Computed values

| formula | space group | functional | unit cell volume (4 atoms) [Å³] |
|---|---|---|---|
| Zr2AgIn | No. 25 | PET-MAD-S 1.6 (machine-learned potential) | 83.36 |